{"compound": "cubic strontium hexafluorotitanate", "space_group": "Fm-3m, No. 225", "method": "r2SCAN meta-GGA", "electron density-of-states effective mass [m_e]": 27, "NC (300 K) [per cm³]": 3.5e+21, "energy separation between the two lowest conduction bands [eV]": 0.00, "hole effective mass [m_e]": 8.5, "DOS effective mass m*_DOS (holes) [m_e]": 27, "effective density of states in the valence band at 300 K [per cm³]": 3.5e+21}
{"compound": "tetragonal SrAgCs2F6", "space_group": "I4/mmm, No. 139", "method": "r2SCAN meta-GGA", "electron density-of-states effective mass [m_e]": 28, "NC (300 K) [per cm³]": 3.7e+21, "energy separation to the next conduction band of the same spin [eV]": 4.17, "hole effective mass [m_e]": 14, "DOS effective mass m*_DOS (holes) [m_e]": 15, "effective density of states in the valence band at 300 K [per cm³]": 1.5e+21}
{"compound": "monoclinic HgCu2SiTe3S", "space_group": "Cm, No. 8", "method": "r²SCAN+rVV10", "electron density-of-states effective mass [m_e]": 0.18, "NC (300 K) [per cm³]": 2e+18, "energy separation between the two lowest conduction bands [eV]": 1.63, "hole effective mass [m_e]": 0.34, "DOS effective mass m*_DOS (holes) [m_e]": 0.60, "effective density of states in the valence band at 300 K [per cm³]": 1.2e+19}
{"compound": "monoclinic C7H8BrNO2S", "space_group": "P21/c, No. 14", "method": "r²SCAN+rVV10", "electron density-of-states effective mass [m_e]": 9.4, "NC (300 K) [per cm³]": 7.3e+20, "energy separation between the two lowest conduction bands [eV]": 0.00, "hole effective mass [m_e]": 14, "DOS effective mass m*_DOS (holes) [m_e]": 12, "effective density of states in the valence band at 300 K [per cm³]": 1.1e+21}
{"compound": "hexagonal LuKTe2", "space_group": "P63/mmc, No. 194", "method": "r²SCAN+rVV10", "electron density-of-states effective mass [m_e]": 1.3, "NC (300 K) [per cm³]": 3.7e+19, "energy separation between the two lowest conduction bands [eV]": 0.18, "hole effective mass [m_e]": 0.56, "DOS effective mass m*_DOS (holes) [m_e]": 1.5, "effective density of states in the valence band at 300 K [per cm³]": 4.4e+19}
{"compound": "Bi2B8O15", "space_group": "P21", "method": "r2SCAN meta-GGA", "electron density-of-states effective mass [m_e]": 3.8, "NC (300 K) [per cm³]": 1.8e+20, "energy separation between the two lowest conduction bands [eV]": 0.00, "hole effective mass [m_e]": 2.1, "DOS effective mass m*_DOS (holes) [m_e]": 3.2, "effective density of states in the valence band at 300 K [per cm³]": 1.5e+20}
{"compound": "tetragonal Ga2CuAsSe2", "space_group": "I-4m2, No. 119", "method": "r2SCAN meta-GGA", "electron density-of-states effective mass [m_e]": 0.051, "NC (300 K) [per cm³]": 2.9e+17, "energy separation between the two lowest conduction bands [eV]": 1.53, "hole effective mass [m_e]": 0.57, "DOS effective mass m*_DOS (holes) [m_e]": 1.3, "effective density of states in the valence band at 300 K [per cm³]": 3.6e+19}
{"compound": "KTl2CdCl5", "space_group": "Immm", "method": "r²SCAN+rVV10", "electron density-of-states effective mass [m_e]": 0.39, "NC (300 K) [per cm³]": 6.1e+18, "energy separation between the two lowest conduction bands [eV]": 0.69, "hole effective mass [m_e]": 0.83, "DOS effective mass m*_DOS (holes) [m_e]": 2.2, "effective density of states in the valence band at 300 K [per cm³]": 7.9e+19}
{"compound": "monoclinic AgAsS2", "space_group": "C2/c, No. 15", "method": "r2SCAN meta-GGA", "electron density-of-states effective mass [m_e]": 0.90, "NC (300 K) [per cm³]": 2.1e+19, "energy separation between the two lowest conduction bands [eV]": 0.13, "hole effective mass [m_e]": 0.51, "DOS effective mass m*_DOS (holes) [m_e]": 1.1, "effective density of states in the valence band at 300 K [per cm³]": 3e+19}
{"compound": "Mg2Ga2Se4S", "space_group": "P-3m1", "method": "r²SCAN+rVV10", "electron density-of-states effective mass [m_e]": 0.18, "NC (300 K) [per cm³]": 1.8e+18, "energy separation between the two lowest conduction bands [eV]": 0.56, "hole effective mass [m_e]": 1.7, "DOS effective mass m*_DOS (holes) [m_e]": 3.4, "effective density of states in the valence band at 300 K [per cm³]": 1.6e+20}
{"compound": "β-tungsten hexachloride", "method": "r²SCAN+rVV10", "electron density-of-states effective mass [m_e]": 1.3, "NC (300 K) [per cm³]": 3.8e+19, "energy separation between the two lowest conduction bands [eV]": 0.12, "hole effective mass [m_e]": 2.7, "DOS effective mass m*_DOS (holes) [m_e]": 3.7, "effective density of states in the valence band at 300 K [per cm³]": 1.8e+20}
{"compound": "orthorhombic Ta2CaLi2O7", "space_group": "Cmcm, No. 63", "method": "r2SCAN meta-GGA", "electron density-of-states effective mass [m_e]": 1.4, "NC (300 K) [per cm³]": 4.3e+19, "energy separation between the two lowest conduction bands [eV]": 0.06, "hole effective mass [m_e]": 4.8, "DOS effective mass m*_DOS (holes) [m_e]": 7.4, "effective density of states in the valence band at 300 K [per cm³]": 5.1e+20}
{"compound": "monoclinic PdCuLi2O4", "space_group": "P2/m, No. 10", "method": "r2SCAN meta-GGA", "electron density-of-states effective mass [m_e]": 0.88, "NC (300 K) [per cm³]": 2.1e+19, "energy separation to the next conduction band of the same spin [eV]": 0.13, "hole effective mass [m_e]": 4.6, "DOS effective mass m*_DOS (holes) [m_e]": 6.0, "effective density of states in the valence band at 300 K [per cm³]": 3.7e+20}
{"compound": "monoclinic C9H14N4O3", "space_group": "Pc, No. 7", "method": "r²SCAN+rVV10", "electron density-of-states effective mass [m_e]": 5.1, "NC (300 K) [per cm³]": 2.9e+20, "energy separation between the two lowest conduction bands [eV]": 0.00, "hole effective mass [m_e]": 4.5, "DOS effective mass m*_DOS (holes) [m_e]": 8.3, "effective density of states in the valence band at 300 K [per cm³]": 6e+20}
{"compound": "cubic ScAgRb2I6", "space_group": "Fm-3m, No. 225", "method": "r²SCAN+rVV10", "electron density-of-states effective mass [m_e]": 4.0, "NC (300 K) [per cm³]": 2e+20, "energy separation between the two lowest conduction bands [eV]": 0.00, "hole effective mass [m_e]": 0.72, "DOS effective mass m*_DOS (holes) [m_e]": 5.6, "effective density of states in the valence band at 300 K [per cm³]": 3.3e+20}
{"compound": "BaTb2NiO5", "space_group": "Immm", "method": "r²SCAN+U", "electron density-of-states effective mass [m_e]": 0.79, "NC (300 K) [per cm³]": 1.8e+19, "energy separation to the next conduction band of the same spin [eV]": 0.72, "hole effective mass [m_e]": 1.6, "DOS effective mass m*_DOS (holes) [m_e]": 2.6, "effective density of states in the valence band at 300 K [per cm³]": 1e+20}
{"compound": "orthorhombic Ag8GeS6", "space_group": "Pmn21, No. 31", "method": "r2SCAN meta-GGA", "electron density-of-states effective mass [m_e]": 0.14, "NC (300 K) [per cm³]": 1.3e+18, "energy separation between the two lowest conduction bands [eV]": 1.13, "hole effective mass [m_e]": 1.8, "DOS effective mass m*_DOS (holes) [m_e]": 3.1, "effective density of states in the valence band at 300 K [per cm³]": 1.4e+20}
{"compound": "Cs2UI2Cl4", "space_group": "I4/mmm", "method": "r²SCAN+U", "electron density-of-states effective mass [m_e]": 20, "NC (300 K) [per cm³]": 2.3e+21, "energy separation to the next conduction band of the same spin [eV]": 0.36, "energy separation to the opposite-spin conduction band minimum [eV]": 0.94, "hole effective mass [m_e]": 12, "DOS effective mass m*_DOS (holes) [m_e]": 6.9}
{"compound": "triclinic MnYGeO5", "space_group": "P-1, No. 2", "method": "r²SCAN+U", "electron density-of-states effective mass [m_e]": 5.2, "NC (300 K) [per cm³]": 3e+20, "energy separation to the next conduction band of the same spin [eV]": 0.99, "hole effective mass [m_e]": 3.8, "DOS effective mass m*_DOS (holes) [m_e]": 5.0, "effective density of states in the valence band at 300 K [per cm³]": 2.8e+20}
{"compound": "trigonal AgYP2S6", "space_group": "P-31c, No. 163", "method": "r²SCAN+rVV10", "electron density-of-states effective mass [m_e]": 5.0, "NC (300 K) [per cm³]": 2.8e+20, "energy separation between the two lowest conduction bands [eV]": 0.00, "hole effective mass [m_e]": 2.7, "DOS effective mass m*_DOS (holes) [m_e]": 6.9, "effective density of states in the valence band at 300 K [per cm³]": 4.6e+20}
{"compound": "Sr3CaNp2N6", "space_group": "C2/m", "method": "r2SCAN meta-GGA", "electron density-of-states effective mass [m_e]": 0.83, "NC (300 K) [per cm³]": 1.9e+19, "energy separation to the next conduction band of the same spin [eV]": 0.21, "hole effective mass [m_e]": 15, "DOS effective mass m*_DOS (holes) [m_e]": 8.6, "effective density of states in the valence band at 300 K [per cm³]": 6.3e+20}
{"compound": "triclinic C15H15NO3S", "space_group": "P-1, No. 2", "method": "r²SCAN+rVV10", "electron density-of-states effective mass [m_e]": 6.0, "NC (300 K) [per cm³]": 3.7e+20, "energy separation between the two lowest conduction bands [eV]": 0.01, "hole effective mass [m_e]": 12, "DOS effective mass m*_DOS (holes) [m_e]": 10, "effective density of states in the valence band at 300 K [per cm³]": 8.1e+20}